Simulation summary

r2SCAN+rVV10 run on In2SnTe4 [#111] finished: energy above hull (E_hull) = 130 meV/atom, cohesive energy = 2.93 eV per atom, mass per unit volume = 5.17 g cm⁻³, formation energy E_f calculated with spin–orbit coupling (SOC) = -0.246 eV per atom
r2SCAN+rVV10 run on SnGeOF2 [#12] finished: % change in a per 1% change in cell volume = 0.37, percent change in lattice parameter b per 1% change in volume = 0.56, Δc/c_0 in percent at a ΔV/V_0 of 1% = 0.06
DFT (r2SCAN) run on MnCoRhSb [#216] finished: CIELAB lightness = 76, redness (a*) = -8, CIE 1976 b* coordinate = 5, CIELAB chroma = 9
DFT-PBEsol run on MoRu3Al2 [#65] finished: DOS within ~0.4 eV of E_F = 0.391 states/eV per atom
DFT-PBEsol run on CsPtF6 [#166] finished: DOS within ~0.2 eV of E_F = 1.687 states/eV per atom, modulus of rigidity (Hill average) = 4.87 GPa, isotropic Young's modulus in the Voigt–Reuss–Hill (VRH) scheme = 13.04 GPa, C11 = 24.47 GPa, C12 = 10.91 GPa, C13 = 5.86 GPa
DFT (r2SCAN) run on Sr6MgIn [#139] finished: elastic constant C11 = 30.9 GPa, elastic constant C12 = 6.6 GPa, elastic constant C13 = 12.7 GPa, elastic constant C33 = 24.3 GPa, elastic constant C44 = 13.8 GPa, elastic constant C66 = 13.7 GPa
r2SCAN+rVV10 shifted to the HSE06 gap run on AuIrF6 [P-1] finished: theoretical absorption onset energy minus bandgap = 0.03 eV, direct optical absorption onset E_onset at 10 μm⁻¹ = 1.84 eV, coefficient of direct absorption for 589 nm light = 33 per μm, maximum theoretical PV efficiency for a 0.5-micrometer-thick absorber (direct absorption only) = 26.3 %
DFT (r2SCAN) run on TiNbV4 [#216] finished: elastic constant C11 = 199 GPa, elastic constant C12 = 152 GPa, elastic constant C44 = 17.6 GPa
r2SCANh run on CsNaCd2As2 [#164] finished: theoretical band gap = 0.81 eV
r2SCAN+rVV10 run on hexagonal YSi2(10-11) on top of tetragonal TaO2(100) finished: work of separation = 1.14 J m⁻², shortest interatomic distance across the interface = 1.68 Å, work function difference (YSi2 minus TaO2) = -0.246 eV
r2SCAN+U run on NiO [Fm-3m] finished: average Bader charge of Ni = 1.30 e, average Bader charge of O = -1.30 e
hybrid DFT (HSE06) run on Ca3Ga2N4 [#142] finished: volume per atom = 13.8 Å3/atom
DFT (r2SCAN) run on LaCo6Zn6 [#71] finished: worst-axis resistivity scaling figure of merit ρ_0 × λ = 28.6 ×10⁻¹⁶ Ω m², spin polarisation of the current = 69 %
r2SCAN with HSE06 band edges run on 4H-silicon carbide, substitutional In on the C site, 2b position, fractional coordinates 1/3, 2/3, 0.44 (remark: further charges may be stable) finished: zero-phonon line energy E_ZPL for capture of a hole by the defect with charge -1 = 2.23 eV, lattice relaxation energy for hole capture by the -1 charge state = 0.31 eV, average phonon energy for hole capture in charge state -1 = 82 meV, lower bound on the Huang–Rhys factor S for hole capture in charge state -1 = 3.8, classical barrier for nonradiative hole capture in charge state -1 = 2.94 eV, PL band maximum ħω_max for radiative capture of a VBM hole in charge state -1 = 1.92 eV
r2SCAN+rVV10 and r2SCAN run on ZnGa2Te3Se [#1] finished: longitudinal piezoelectric e constant maximised over direction = 0.09 C/m², maximum d_33 over all directions = 1.7 pC/N, max. shear d coefficient = 3.4 pC/N, hydrostatic d coefficient magnitude = 0.3 pC/N, maximum longitudinal g coefficient = 17.1 mV m/N, largest electromechanical coupling k_t² = 0.1 %
DFT (r2SCAN) run on CaHfCu2 [#123] finished: volume per atom = 19.2 Å3/atom
HISS run on RbBiIn2I6 [#146] finished: lowest optical phonon frequency at Γ (imaginary shown as negative) = 23.19 1/cm
DFT (r2SCAN) run on Ba6Au3In [#11] finished: average volume of barium atoms by Bader partitioning = 36.7 Å3, average volume of gold atoms by Bader partitioning = 50.1 Å3, average volume of indium atoms by Bader partitioning = 62.4 Å3
DFT (r2SCAN) run on RhPd3Si4 [#6] finished: Rh-site V_zz = -2.80 ×10²¹ V/m², EFG asymmetry (Rh) = 0.03
hybrid DFT (HSE06) run on Ba2Ag2HfSe4S [#8] finished: theoretical band gap = 0.85 eV
hybrid DFT (HSE06) run on Ni7Ge2Si [I4/mmm], (100) surface, 5.4 Å film finished: WF = 4.57 eV
r2SCAN+rVV10 run on C26H26Br2O2P2 [#2] finished: ΔE_f = -0.15 eV per atom
DFT (r2SCAN) run on Sr6Au5Bi [#65] finished: D(E_F) = 0.55 per eV per atom
DFT (r2SCAN) run on Au3Zn2Al2 [C2/m] finished: orbital-resolved DOS at E_F for Au 5d (eV⁻¹ per Au atom) = 0.074, orbital-resolved DOS at E_F for Zn 3d (eV⁻¹ per Zn atom) = 0.007, orbital-resolved DOS at E_F for Al 3p (eV⁻¹ per Al atom) = 0.37
r2SCAN+rVV10 run on CrI2Cl [#12] finished: G = 10 GPa, Young's modulus E = 24 GPa
DFT (r2SCAN) run on Li24AgNb7O32 [R3m] finished: mass per unit volume = 4.03 g cm⁻³, energy relative to competing phases = 21 meV/atom, cohesive energy = 5.20 eV per atom
r2SCAN+U run on NiFe(PO4)2 [R3] finished: energy above hull (E_hull) = 93 meV/atom, mass per unit volume = 3.56 g cm⁻³
DFT (r2SCAN) run on ReOs2Ir [#63] finished: mass per unit volume = 22.27 g cm⁻³, energy relative to competing phases = -9 meV/atom, cohesive energy = 7.89 eV per atom, electronic density of states at the Fermi level N(E_F) = 0.50 per eV per atom
DFT (r2SCAN) run on Ca3Zr2SnN6 [#12], at 300 kelvin finished: cutoff frequency for 50% of the phonon heat transport = 79 1/cm, cutoff frequency for 90% of the phonon heat transport = 243 1/cm
r2SCAN with HSE06 band edges run on Cu2Al2TeSe3 [C2], Cu vacancy, in the growth that favours it most finished: formation energy with the Fermi level at midgap = -0.14 eV
r2SCAN with spin–orbit coupling run on BaCaSi [#129], electron transport (remark: The undoped crystal's own electrons and holes change the coefficient by 10 μV/K or more up to 10¹⁸ per cm³ at 300 K, up to 10¹⁹ at 600 K and up to 10¹⁹ at 900 K, and the second set's often at heavier doping and lower temperature too. Those values hang on the gap, and on giving electrons and holes the same relaxation time. r2SCAN usually makes a gap too narrow. HSE06 gives these bands a gap of 0.44 eV) finished: largest ratio of power factor to scattering time at 300 K = 2.5 ×10¹⁰ W/(m K² s), largest ratio of power factor to scattering time at 600 K = 6.6 ×10¹⁰ W/(m K² s), largest ratio of power factor to scattering time at 900 K = 11 ×10¹⁰ W/(m K² s)
DFT (r2SCAN) run on Ca3IrGa3Ge2 [P-62m] finished: mean imaginary part of the interband dielectric function from 800 to 2500 nm = 16